- CsNa2Be6(BO3)5 (C2): r2SCAN Fröhlich coupling constant α for electrons 3.47, polaron binding energy for electrons 200 meV, effective mass of the electron polaron 1.2 m₀, average LO phonon energy 55 meV
- Y2FeIn3 (P63/mmc): r2SCAN calculated density 6.95 g cm⁻³
- indium gallium aluminum antimonide In₂GaAl₃Sb₆ (Pmm2, orthorhombic), Zn atom occupying an Al lattice site (site 1 of 2), 1 in every 6 substituted: MS0 (remark: doubtful: it includes the strain energy of another functional's geometry) substitution energy 0.8 eV
- Cs2WO2S2 (C2/c), -2.25% biaxial strain in the (001) plane, other dimensions held: r2SCAN lowest q = 0 optical phonon frequency ν_opt (minus sign if imaginary) 24.36 cm-1, ⟨ε_∞⟩ 3.209, directionally averaged long-wavelength refractive index 1.791